crystal, symmetry, method, ratio of the lowest phonon gap's upper edge to its lower (1 if there is no gap) by a learned potential, zero-point energy by a learned potential [meV per atom], vibrational entropy at 298 K by a learned potential [J/(mol K)]
PdH, F-43m, "a learned potential, harmonic, on a structure that the potential relaxed and DFT didn't", 4.16, 102.4, 42.0